| compound | symmetry | theory | result |
|---|---|---|---|
| Ca2LaNi2Pt7 | R-3m | DFT-r2SCAN | quadrupole coupling size (La) 42.8 MHz; highest NQR line (La) 9.18 MHz; field gradient Vzz (Ni) 0.79 ×10²¹ V/m²; field gradient's asymmetry (Ni) 0.00; quadrupole coupling size (Ni) 3.08 MHz; highest NQR line (Ni) 1.54 MHz |
| CaSnP₂O₈ | P3̄, No. 147 | DFT-r2SCAN | formation energy -2.49 eV per atom |